First-principles data

Q: What does DFT-r2SCAN give for Ir2LaGe2 (P4/nmm, tetragonal)?
A: The rms displacement at 298 K (La, c) is 0.078 Å, the rms displacement at 298 K (La, perpendicular to c) is 0.082 Å, the rms displacement at 298 K (Ir, c) is 0.071 Å, the rms displacement at 298 K (Ir, perpendicular to c) is 0.075 Å, the rms displacement at 298 K (Ge, c) is 0.077 Å and the rms displacement at 298 K (Ge, perpendicular to c) is 0.076 Å.

Task: estimate the r2SCAN+rVV10 result for TlLaSn2Cl8 (P-1).
Answer: field gradient Vzz (Tl) -9.07 ×10²¹ V/m², field gradient's asymmetry (Tl) 0.28, field gradient Vzz (La) -5.85 ×10²¹ V/m², field gradient's asymmetry (La) 0.10, quadrupole coupling size (La) 29.1 MHz and highest NQR line (La) 6.24 MHz

Task: estimate the DFT-r2SCAN result for GeIrSe (P21) (at 600 K).
Answer: frequency below which heat is carried in 100 nm grains (50%) 78 cm-1 and frequency below which heat is carried in 100 nm grains (90%) 137 cm-1

Task: estimate the Eliashberg theory (on r2SCAN's linear response, with PBEsol's spin-orbit correction) result for RbZnSn3 (Cmcm).
Answer: Sommerfeld coefficient γ in r2SCAN, with any correction for spin-orbit coupling 5.02 mJ/(mol K²), superconducting temperature by anisotropic Eliashberg theory in r2SCAN, with any correction for spin-orbit coupling 0.5 K, electron-phonon coupling λ 0.47, superconducting temperature by isotropic Eliashberg theory 0.5 K, London penetration depth without defects in r2SCAN, with any correction for spin-orbit coupling 48 nm and coherence length without defects in r2SCAN, with any correction for spin-orbit coupling 1963 nm

Q: What does MACE-MPA-0 (machine-learned potential) give for Pb2SeS (P4/mmm) (-1.5% biaxial strain in the (001) plane)?
A: The volume is 28.1 Å³ per atom.

Task: estimate the r2SCAN+U result for jarosite-type KFe3Se2O14H6.
Answer: electron density of states mass 10 m_e, effective density of conduction states at 300 K 8.2e+20 per cm³, distance to the next conduction band of its spin 0.00 eV, distance to the conduction bottom of the other spin 0.15 eV, hole mass 1.4 m_e and hole density of states mass 1.7 m_e

Q: What does r2SCAN+U give for Cr2GaNaO4 (P-3m1, trigonal)?
A: The net moment is 0.00 μB per atom.

Q: What does DFT-r2SCAN give for Cr4W5V (P4/mmm, tetragonal)?
A: The mean Bader charge (V) is 0.76 e, the mean Bader charge (W) is -0.35 e and the mean Bader charge (Cr) is 0.24 e.

Task: estimate the DFT-r2SCAN result for ScCuSn (F-43m).
Answer: shear modulus 61.2 GPa, Young's modulus 151 GPa, Poisson ratio 0.23, density 6.34 g/cm³, hydrostatic bulk modulus 94.0 GPa and universal anisotropy index 0.01

Q: What does DFT-PBEsol give for Pb2CaS3 (P-3m1, trigonal) (constrained to the CaSn2S3 lattice)?
A: The elastic constant C33 is 105.9 GPa, the elastic constant C44 is 58.92 GPa, the Poisson's ratio (Hill average) is 0.287, the longitudinal speed of sound in a polycrystal is 4.352 km/s, the transverse speed of sound in a polycrystal is 2.380 km/s and the elastic Debye temperature is 275.3 K.

Task: estimate the DFT-r2SCAN result for Mn2InCr3Se8 (R-3m).
Answer: volume 22.6 Å³ per atom

Task: estimate the DFT-r2SCAN result for NaTa3O8 (Ibam).
Answer: calculated least direct gap slope with log volume -2.14 eV and hydrostatic bulk modulus 213 GPa

Task: estimate the DFT-r2SCAN result for AlMn2CrB4 (Pmmm, orthorhombic).
Answer: Young's modulus 330 GPa

Task: estimate the r2SCAN+U result for SmMnTeO6 (Cc).
Answer: electron mass (at 9° from the normal to the bc plane) 5.0 m_e, electron mass (along b) 6.2 m_e and electron mass (at 9° from c) 24 m_e

Task: estimate the DFT-r2SCAN result for SrGeV2O8 (C2/c, monoclinic).
Answer: energy above hull 0.0 meV/atom, cohesive energy 5.72 eV/atom and density 3.93 g/cm³

Task: estimate the DFT-r2SCAN result for SnRh2Te (P2_1/c, monoclinic).
Answer: elastic constant (C11) 185 GPa, elastic constant (C12) 88.2 GPa, elastic constant (C13) 136 GPa, elastic constant (C22) 157 GPa, elastic constant (C23) 114 GPa and elastic constant (C33) 198 GPa